1. ZrGeSb (101) (space group P4/nmm), outermost layer Sb, subsurface Ge: DFT-r2SCAN Sb surface-atom displacement along the outward normal, referenced to the slab center -0.06 Å
2. BiZnSr2Sb (space group Cmc21): r2SCAN+rVV10 polar well depth ΔE per atom (upper bound) 49.9 meV atom⁻¹, E_nonpolar − E_polar 49.9 meV atom⁻¹
3. amorphous ZrO2-Nb2O5 (molar ratio 88.3:11.7): r2SCAN+rVV10 (remark: a learned potential made the glass) density (d) 5.358 g/cm3, Young's modulus 121.016 GPa, mean cation coordination number 6.438, avg. bond length 2.108 Å, formation energy per atom (E_form) -3.473 eV atom⁻¹
4. TiIn2O3 (space group Pnma): r2SCAN+U effective mass of electrons 0.54 mₑ
5. Mn11Cu7O24 (space group P1): r2SCAN+U magnetization M 0.86 μB per atom
6. MgCu2SiSe4 (space group Pmn21): DFT-r2SCAN (remark: without LO-TO splitting) highest phonon wavenumber at q = 0 (without LO–TO splitting) 415 cm^-1
7. BaAgBiS3 (space group P21/m): r2SCAN shifted to the HSE06 gap + spin-orbit coupling calculated onset–gap separation (E_onset − E_gap) 0.44 eV, optical absorption edge at 10 μm⁻¹ (direct transitions only) 2.49 eV, direct-transition absorption coefficient α(589 nm) 3.3 per μm, η_max of an ideal 0.5 μm thick solar cell (direct transitions only) 21.3 %
8. Zr4Sr3BaO12 (space group Pm): DFT-r2SCAN valence-band separation Ev1 − Ev2 0.00 eV
9. PbNi6Ti (space group P4/mmm): r2SCAN+rVV10 density of states N(E) averaged over approximately EF ± 0.2 eV 0.445 states/eV per atom
10. AlFe2Si (space group P4/mmm), biaxially strained by -3.6% in the (100) plane, cell otherwise fixed: DFT-PBEsol density of states N(E) averaged over approximately EF ± 0.2 eV 0.783 states/eV per atom, mean magnitude of the group velocity on the Fermi surface 3.056 10⁵ m/s, E(ε) − E(0) 50.59 meV atom⁻¹, mean in-plane stress σ∥ (positive = tensile) -22.77 GPa
11. ZrSi2/Si(100), with interfacial B: r2SCAN with HSE06 band edges (remark: this method failed its lab check) φBn 0.69 eV, φBp 0.43 eV
12. Sn2Ti6C (space group P-3m1): DFT-r2SCAN absorption cross section per unit volume of a small sphere in water from 400 to 700 nm 15 μm²/μm³, absorption cross section per unit volume of a small sphere in water from 700 to 1350 nm 5.8 μm²/μm³
13. AlLiSi2O6 (space group C222), point defect Hg_Al, 1/4 substitution: DFT-HSE06 calculated maximum bandgap in the neighbourhood of the Fermi energy 4.245 eV, calculated energy of the lowest unoccupied state relative to the highest occupied state 1.176 eV, net magnetic moment of the simulation cell (spin only) 1 Bohr magnetons, largest single-site spin moment (m_max) 0.216 Bohr magnetons
14. Sr2MnAsO6 (space group I4/m), at 600 K: r2SCAN+U κL along a 3.2 W/m-K, lattice thermal conductivity κl in the b direction 3.2 W/m-K, lattice thermal conductivity κl in the c direction 2.1 W/m-K
15. MnHPO3 (space group P21/c): r2SCAN+U per-atom electron population of the occupied O(2p) states 5.1, centroid of the occupied O 2p PDOS (E_VBM = 0) -3.97 eV
16. HgSn8 (space group Pmm2): r2SCAN+rVV10 magnetization M 0.00 μB per atom
17. Hf3SiO8 (space group I-42m), neutral point defect V_Hf, 4d position, fractional coordinates 0, 0.5, 0.25, Hf-rich chemical potential: DFT-r2SCAN formation energy before geometry optimization 18.29 eV, Δμ_tot 2 Bohr magnetons
18. LaGeTaO6 (space group P42nm): revPBE0 calculated lowest direct bandgap 5.162 eV
19. Ga2O2(SeO3) (space group P21/c): r2SCAN+rVV10 magnetization M 0.00 μB per atom
20. ZnAg2SiTe4 (space group I-4): r2SCAN+rVV10 shear modulus μ 16.9 GPa, Young's modulus 45.6 GPa, Poisson coefficient 0.35, theoretical density 5.80 g/cm3, bulk modulus 50.1 GPa, universal anisotropy index (5G_V/GR + KV/KR − 6) 0.83
21. Cu3AsS4 (space group I-42m), point defect Cu_i, in the growth environment that most promotes this defect: r2SCAN with HSE06 band edges (remark: further charges may be stable) E_form (EF at midgap) 1.61 eV
22. monolayer PtTe2 on Ti3C2Cl2: r2SCAN+rVV10 work of adhesion W_adh for rigid separation 0.236 J/m^2, interfacial spacing 3.599 Å, work function Φ of the contact 4.529 eV, vacuum level with the sheet relative to that without it 0.108 eV
23. CuScY (space group P4/nmm): optB88-vdW volume per atom 22.6 Å^3/atom
24. Ti2Sc4Ge3C3 (space group C2/c): DFT-r2SCAN average Bader charge of Sc 1.65 e, average Bader charge of Ti 1.59 e, average Bader charge of Ge -1.14 e, average Bader charge of C -2.12 e